* (1 1 0)-oriented W5Ti surface (space group Cmmm), outermost layer Ti, subsurface W and, on the other side, outermost layer W, subsurface W, W, W and W: r²SCAN mean surface energy 3.56 J/m², mean tensile surface stress averaged over directions 2.9 N/m
* NbFe6Ge6 (space group P6/mmm), (10-10) surface, ending in NbFe2Ge2 over 2 Ge and, on the other side, ending in 2 Ge over 4 Fe: r²SCAN mean surface energy 1.47 J/m², mean tensile surface stress averaged over directions 1.6 N/m
* (1 1 0)-oriented Zn3IrCa surface (space group P4/nmm), outermost layer IrZn2, subsurface CaZn and, on the other side, outermost layer CaZn, subsurface IrZn2: r²SCAN mean surface energy 1.12 J/m², mean tensile surface stress averaged over directions 0.6 N/m
* (1 1 0)-oriented ordered Ba0.5Sr0.5As3 surface (space group Cm), outermost layer a half-occupied layer of Ba, subsurface As: r2SCAN+rVV10 mean surface energy 0.72 J/m², mean tensile surface stress averaged over directions 0.8 N/m
* Mg2Ir5AlB2 (space group P4/mbm), (210) surface, ending in Mg over IrAl (out of Ir3Al) and Mg and, on the other side, ending in Mg over 2 Ir (out of Ir3Al) and Mg: r²SCAN mean surface energy 2.32 J/m², mean tensile surface stress averaged over directions 2.3 N/m
* (0 0 1)-oriented kesterite SnZnAg2Te4 surface, outermost layer a half-occupied layer of AgZn, subsurface 2 Te: r2SCAN+rVV10 mean surface energy 0.59 J/m², filled surface states above valence top 0.14 eV, mean tensile surface stress averaged over directions 0.2 N/m
* (0 0 1)-oriented SnCdCu2Te2Se2 surface (space group Fmm2), outermost layer a half-occupied layer of Cu, subsurface 2 Se and, on the other side, outermost layer a half-occupied layer of Cu, subsurface 2 Te: r2SCAN+rVV10 mean surface energy 0.40 J/m², mean tensile surface stress averaged over directions 0.1 N/m
* (0 1 0)-oriented ordered AgCd0.5Zn1.5GaS4 surface (space group P1), outermost layer AgS, subsurface GaS and, on the other side, outermost layer S, subsurface Ag: r²SCAN mean surface energy 0.50 J/m², mean tensile surface stress averaged over directions 0.2 N/m
* (1 0 0)-oriented TaCoSr2O6 surface (space group Fm-3m), outermost layer Sr2O2, subsurface CoTaO4 and, on the other side, outermost layer CoTaO4, subsurface Sr2O2: r2SCAN+U mean surface energy 1.44 J/m², filled surface states above valence top 0.83 eV, empty surface states below conduction bottom 0.27 eV, mean tensile surface stress averaged over directions 2.4 N/m
* Ni3Pt4 (space group R3), (10-11) surface, ending in Ni over Pt, Pt, Pt, Ni and Pt and, on the other side, ending in Ni over Pt, Ni and Pt: r²SCAN mean surface energy 2.11 J/m², mean tensile surface stress averaged over directions 1.4 N/m
* Ag4SnP10 (space group R3m), (0001) surface, ending in Ag3P over 3 P and, on the other side, ending in Ag over 3 P: r²SCAN mean surface energy 0.51 J/m², mean tensile surface stress averaged over directions -0.5 N/m
* Er5Au2Sb (space group I4/mcm), (101) surface, ending in Er over Er and Er and, on the other side, ending in Au over Er: r²SCAN mean surface energy 1.30 J/m², mean tensile surface stress averaged over directions 0.6 N/m
* (1 0 1)-oriented BiSnLa6 surface (space group P4/mmm), outermost layer 2 La, subsurface LaSn and, on the other side, outermost layer LaBi, subsurface 2 La: r²SCAN mean surface energy 0.88 J/m², mean tensile surface stress averaged over directions 1.0 N/m
* Y2IrIn8 (space group P4/mmm), (001) surface, ending in YIn over 2 In and, on the other side, ending in 2 In over YIn: r²SCAN mean surface energy 0.85 J/m², mean tensile surface stress averaged over directions 1.6 N/m
* (1 1 0)-oriented AlFe4Sc surface (space group F-43m), outermost layer 2 Fe, subsurface ScFe2Al and, on the other side, outermost layer ScFe2Al, subsurface 2 Fe: r²SCAN mean surface energy 1.96 J/m², mean tensile surface stress averaged over directions 1.3 N/m
* (01-12)-oriented MoB3 surface (space group R-3m), outermost layer 2 B, subsurface MoB2 and, on the other side, outermost layer MoB2, subsurface MoB2: r²SCAN mean surface energy 2.96 J/m², mean tensile surface stress averaged over directions 1.6 N/m
* (10-12)-oriented Sn2Ag2ScY surface (space group P3m1), outermost layer Sn, subsurface YScAg and, on the other side, outermost layer Ag, subsurface Sn: r²SCAN mean surface energy 1.10 J/m², mean tensile surface stress averaged over directions 1.1 N/m
* (0 0 1)-oriented TaTi3O8 surface (space group P2), outermost layer 2 O, subsurface Ti, Ti, 2 O, 2 O and Ti and, on the other side, outermost layer 2 O, subsurface Ta: r²SCAN mean surface energy 1.39 J/m², mean tensile surface stress averaged over directions 0.6 N/m
* (2 1 1)-oriented quadruple perovskite Fe4Cu3ErO12 surface, outermost layer ErFeO2 (out of ErCuFe2O2), subsurface O and O and, on the other side, outermost layer O, subsurface CuFe (out of ErCuFe2O2) and O: r2SCAN+U mean surface energy 1.40 J/m², filled surface states above valence top 0.25 eV, empty surface states below conduction bottom 0.42 eV, mean tensile surface stress averaged over directions 0.7 N/m
* LaAu3In4 (space group P4/mmm), (001) surface, ending in 2 In over Au and, on the other side, ending in Au over 2 In: r²SCAN mean surface energy 1.11 J/m², mean tensile surface stress averaged over directions 0.5 N/m
* (1 0 1)-oriented CdPd5P surface (space group P4/mmm), outermost layer Pd, subsurface Pd and Pd and, on the other side, outermost layer Pd, subsurface Pd and CdP: r²SCAN mean surface energy 1.46 J/m², mean tensile surface stress averaged over directions 1.5 N/m
* (0001)-oriented IrScCaO6 surface (space group P-31c), outermost layer 3 O, subsurface ScIr and, on the other side, outermost layer Ca, subsurface 3 O: r²SCAN mean surface energy 0.76 J/m², mean tensile surface stress averaged over directions -1.9 N/m
* (1 0 0)-oriented Be13Tm surface (space group Fm-3c), outermost layer Tm, subsurface 2 Be and, on the other side, outermost layer 2 Be, subsurface 2 Be and 5 Be: r²SCAN mean surface energy 2.43 J/m², mean tensile surface stress averaged over directions 1.2 N/m
* ScIn(AsO4)2 (space group I-4m2), (110) surface, ending in 2 O over ScAs and, on the other side, ending in 2 O over InAs: r²SCAN mean surface energy 0.90 J/m², filled surface states above valence top 0.46 eV, empty surface states below conduction bottom 0.18 eV, mean tensile surface stress averaged over directions 2.5 N/m